Computed values

Q: What does r2SCAN+U+rVV10 give for Ti2KCl6 (C2/m)?
A: The volume of the conventional unit cell (Z = 2) is 484.7 Å³ and the volume per atom is 26.93 Å³.

Q: What does HSE03 give for Ti2NbCN2 (Imm2)?
A: The unit-cell volume (Z = 2) is 119.7 Å³.

Q: What does r2SCAN+rVV10 give for C20H56Br (Pm)?
A: The unit cell volume (77 atoms) is 730.7 Å³.

Q: What does MACE-MPA-0 (machine-learned potential) give for Y2Mn2CoCuGe4 (C222)?
A: The unit cell volume is 341.1 Å³ and the number of atoms in the cell is 20.

Task: estimate the DFT-PBEsol result for IrHf3 (Pm-3n).
Answer: conventional cell volume 148.9 Å³, number of formula units Z 2 and volume per atom 18.61 Å³

Task: estimate the DFT-HSE06 result for Cd2Be3Se5 (I-4m2).
Answer: unit cell volume (20 atoms) 425.8 Å³

Q: What does DFT-r2SCAN give for YbF3 (Pnma)?
A: The cell volume V (Z = 4) is 189.1 Å³ and the volume per atom is 11.82 Å³.

Task: estimate the DFT-r2SCAN result for perovskite ZrCaS3.
Answer: conventional cell volume (Z = 4) 445.2 Å³ and volume per atom 22.26 Å³

Q: What does r2SCAN+rVV10 give for Cs3S5 (P1)?
A: The volume of the conventional unit cell (Z = 2) is 542.6 Å³.

Task: estimate the DFT-PBEsol result for HgCa2O2Br2 (C2/m).
Answer: unit cell volume 289.8 Å³ and number of formula units Z 2

Q: What does SevenNet-0 (machine-learned potential) give for ScLaO3 (I4/mcm)?
A: The unit cell volume is 268.5 Å³ and the number of formula units Z is 4.

Task: estimate the DFT (LDA) result for IrGe (P213).
Answer: unit cell volume 113.9 Å³ and number of atoms in the cell 8

Task: estimate the DFT-HSE06 result for HgBa2AsSb (P21/m).
Answer: unit cell volume 372.2 Å³ and number of formula units Z 2

Q: What does DFT-r2SCAN give for Ru4NbY3 (P4/mmm)?
A: The unit cell volume is 148.1 Å³ and the number of formula units Z is 1.

Q: What does DFT-r2SCAN give for BaSr3S4 (P4/mmm)?
A: The unit cell volume is 233.1 Å³ and the number of atoms in the cell is 8.

Task: estimate the PET-OMat-S (machine-learned potential) result for SnCdRhRu (F-43m).
Answer: cell volume V 268.2 Å³ and number of formula units Z 4

Q: What does DFT-r2SCAN give for AgCo2Hf2 (P4/mbm)?
A: The cell volume V (10 atoms) is 158.0 Å³.

Task: estimate the DFT-r2SCAN result for AuSn5Ge (Pm).
Answer: unit cell volume (Z = 10) 2092 Å³

Task: estimate the DFT-PBE result for SnBaO2 (P4mm).
Answer: conventional cell volume 77.57 Å³ and number of atoms in the cell 4

Task: estimate the DFT-HSE06 result for Mo2W2NbTa3 (I4mm).
Answer: conventional cell volume 265.4 Å³ and number of formula units Z 2

Q: What does DFT-r2SCAN give for LaFrO2 (P63/mmc)?
A: The unit-cell volume (Z = 2) is 175.0 Å³.

Q: What does DFT-PBE give for Hf4C3N (R-3m)?
A: The volume of the unit cell (hexagonal axes, 24 atoms) is 296.6 Å³ and the volume per atom is 12.36 Å³.

Task: estimate the PET-OMat-S (machine-learned potential) result for KSc2I6 (P-31m).
Answer: cell volume (9 atoms) 397.7 Å³

Task: estimate the DFT-PBEsol result for Zn4Se2STe (Pm).
Answer: unit cell volume 182.5 Å³ and number of formula units Z 1